{"formula": "MoPbF6", "sg": "R-3, #148", "xc": "BEEF-vdW", "net magnetic moment [μB/formula unit]": 2.0}
{"formula": "perovskite RhSmO3", "xc": "r²SCAN", "remark": "4f moments left out", "magnetic moment [μB per formula unit]": 0.00}
{"formula": "LuAsO4", "sg": "I41/a, #88", "xc": "r²SCAN", "total magnetic moment [μB/formula unit]": 0.00}
{"formula": "MnCaC2O6", "sg": "R-3, #148", "xc": "HSE", "remark": "other calculations of this phase find no net moment", "net moment m per formula unit [Bohr magnetons]": 5.0}